DFT results

Calculations on RbGaBP2O8(OH) in P21/c with DFT (r2SCAN) yield a formation energy of -2.32 eV per atom.
With DFT (r2SCAN), we obtain for ZrCuP in P4/nmm, No. 129 a formation energy of -0.92 eV per atom.
With r2SCAN-L, we obtain for Nb₃Pb₂ in P4/mbm, No. 127 (remark: doubtful: it includes the strain energy of another functional's geometry) a formation energy of 0.50 eV per atom.
With r2SCAN+U, we obtain for Mg₃W₂O₁₀ in P1̄, No. 2 a formation energy of -2.42 eV per atom.